Simulation summary

Rb3Lu2As3O12 (space group Ia-3d, #230); r²SCAN; unit cell volume: 2405 Å³; number of formula units Z: 8
ZrMo3S8 (space group P-6m2, #187); r2SCAN+D3(BJ); unit cell volume: 226.5 Å³; number of formula units Z: 1